* HfAuCu4 [F-43m], +2% biaxial strain in the (001) plane: HSE lowest Γ-point phonon frequency excluding acoustic modes (imaginary reported as negative) 86.67 1/cm